## magnesium tungsten oxide MgWO₄ (No. 15)
TASK results
mean electron mass: 2.47 electron masses

## intermetallic Sc₅ZrAu₄ (No. 123)
r²SCAN results
interband ε2 (0.5 eV): 85
interband ε2 (0.75 eV): 40
interband ε2 (1 eV): 30
interband ε2 (1.25 eV): 19
interband ε2 (1.5 eV): 12
interband ε2 (2 eV): 8.6

## CdHg2Se2Te (Cmc21), (110) surface, 6.6 Å film
SOGGA results
calculated smallest direct gap: 1.242 eV

## Mg0.25Mn0.75CuSb (F-43m), random alloy
r²SCAN results
mean sizes of spin moments in atomic spheres (Mn): 4.20 μB

## tantalum aluminum carbide Ta₂AlC (No. 160)
r²SCAN results
energy of formation: -0.61 eV per atom

## thallium nickel palladium chloride Tl₂NiPdCl₆ (No. 225)
r2SCAN+U results
mean electron mass: 0.54 electron masses

## strontium terbium aluminum selenide Sr₂TbAlSe₅ (No. 36), Se-site vacancy, Wyckoff site 4a, (x, y, z) = (0, 0.5, 0.91), atomic chemical potentials minimizing the defect formation energy
r2SCAN+rVV10 with HSE06 band edges results
remark: further charges may be stable
formation energy with Fermi level in mid gap: 1.42 eV

## Ge1 H2 Si4 (No. 156)
r2SCAN+D4 results
energy of formation: 0.04 eV per atom